{"formula": "C₁₇H₁₁NO", "sg": "Pc", "xc": "r²SCAN+rVV10", "energy above hull [meV/atom]": 239, "cohesive energy [eV/atom]": 5.46, "density [g/cm³]": 1.43}
{"formula": "La-Pt-Cu-Ga compound LaPt₄CuGa₂", "sg": "R-3m", "xc": "r²SCAN", "quadrupole coupling size (Cu) [MHz]": 3.50, "highest NQR line (Cu) [MHz]": 1.75, "field gradient Vzz (Ga) [×10²¹ V/m²]": 6.09, "field gradient's asymmetry (Ga)": 0.00, "quadrupole coupling size (Ga) [MHz]": 25.2, "highest NQR line (Ga) [MHz]": 12.6}
{"formula": "Ag₂AsAuS₄", "sg": "I-4", "case": "holes", "xc": "r²SCAN+SOC", "remark": "The undoped crystal's own electrons and holes change the coefficient by 10 μV/K or more up to 10¹⁸ per cm³ at 300 K, up to 10¹⁹ at 600 K and up to 10²⁰ at 900 K, and the second set's often at heavier doping and lower temperature too. Those values, of which some even have their sign reversed, hang on the gap, and on giving electrons and holes the same relaxation time. r2SCAN usually makes a gap too narrow. HSE06 gives these bands a gap of 0.83 eV", "Seebeck coefficient at 900 K (doping 1e+18 per cm³) [μV/K]": -82, "Seebeck coefficient at 900 K (doping 1e+19 per cm³) [μV/K]": -39, "Seebeck coefficient at 900 K (doping 1e+20 per cm³) [μV/K]": 281, "Seebeck coefficient at 900 K (doping 1e+21 per cm³) [μV/K]": 199}
{"formula": "high-temperature clinoenstatite (MgO₃Si)", "sg": "C2/c", "case": "N replacing O, site (0.15, 0.47, 0.88), multiplicity 8, Wyckoff letter f", "xc": "r²SCAN with HSE06 band edges", "unpaired electrons (charge +1)": 0.00, "unpaired electrons (charge 0)": 1, "unpaired electrons (charge -1)": 0.00}
{"formula": "lanthanum manganese palladium silicide (LaMnPdSi₂)", "sg": "I-4m2", "xc": "r²SCAN", "net magnetic moment [μB per atom]": 0.8}
{"formula": "lanthanum rhodium phosphide (LaRh₂P₂)", "sg": "P4/nmm", "xc": "r²SCAN", "field gradient Vzz (La) [×10²¹ V/m²]": -1.19, "field gradient's asymmetry (La)": 0.00, "quadrupole coupling size (La) [MHz]": 5.92, "highest NQR line (La) [MHz]": 1.27}
{"formula": "barium silver germanide (Ba₃Ag₄Ge₄)", "sg": "Immm", "xc": "r²SCAN", "states at the Fermi level [per eV per atom]": 0.50}
{"formula": "TiNbGaC", "sg": "P63mc", "case": "neutral Ga interstitial, 32-atom cell", "xc": "vdW-DF2", "density of states within about 0.4 eV of the Fermi level [states/eV per atom]": 0.393}